Simulation summary

[HISS] tetragonal Ag₂CdI₄ (I4̄2m), (101) face, 11.3 Å film: surface ionization energy = 7.13 eV
[r²SCAN] ordered As₂S₁.₅Te₁.₅, two-dimensional structure, -3% biaxial strain in its plane (remark: doubtful): ionization energy = 5.81 eV
[HSE] Ca(H2SO4)2(HSO4)2 (P-1), (010) surface, ending in 2 H (out of H2O2) over 2 O (out of H2O2) and O, from the bulk band edges: surface ionization energy = 9.74 eV
[r²SCAN] BaCa₆O(PO₄)₄ (R3̄m), (011̄2) face, outermost layer a half layer of BaO, subsurface 2 O, from the bulk band edges: surface ionization energy = 4.97 eV
[r²SCAN] ordered CuGa₀.₅Al₀.₅SeS (C2), (111̄) face, outermost layer Cu, subsurface Se, from the bulk band edges: surface ionization energy = 5.07 eV
[r2SCAN+rVV10] PbSb2O6-type SrSb₂O₆ (P3̄1m), (0001) face: surface ionization energy = 4.99 eV
[HSE] PtAuF6 (P-1), (100) surface, ending in half a plane of AuF2 over F, from the bulk band edges: surface ionization energy = 9.37 eV
[r2SCAN+rVV10] Ba3SrTe2Se2 (R-3m), (01-18) surface: surface ionization energy = 4.34 eV
[r²SCAN] K₂Y₄Cu₄Se₉ (C2/m), (201̄) face, outermost layer K, subsurface a half layer of Se, Se, Cu and YCu, from the bulk band edges: surface ionization energy = 3.14 eV
[HSE] SrPb₂Te₃ (P3̄m1), (101̄0) face, 11.9 Å film: surface ionization energy = 5.16 eV
[HSE] Cs4B9S9 (P-1), (001) surface, ending in Cs over S, from the bulk band edges: surface ionization energy = 4.55 eV
[BEEF-vdW] GaTeSiAs, sheet (remark: doubtful): ionization energy = 5.59 eV